Task: estimate the r2SCAN result for YIrC2 (space group Amm2).
Answer: V_zz(Y) -0.75 ×10²¹ V/m², V_zz(C) -3.50 ×10²¹ V/m² and carbon electric field gradient (EFG) asymmetry parameter 0.60

Q: What does r²SCAN with HSE06 band edges give for a Sc_i center in rock-salt ScN (space group Fm-3m) (remark: further charges may be stable)?
A: The charge-state transition level (3+/2+) referenced to the VBM is 0.91 eV, the charge-state transition level (3+/2+) under the CBM is 0.01 eV, the charge-state transition level (2+/1+) referenced to the VBM is 0.91 eV, the charge-state transition level (2+/1+) under the CBM is 0.01 eV, the charge-state transition level (1+/0) referenced to the VBM is 0.92 eV and the charge-state transition level (1+/0) under the CBM is 0.00 eV.